Simulation summary

Crystal  Space group  Case  Method  Remark  Relative energy E$_{rel}$ (reference: P$\bar{6}$ ordering) [meV per atom]
Sc3RuCoAl3Ga  Pm  Pm order with 33% unlike pairs  DFT-r2SCAN  doubtful  53.52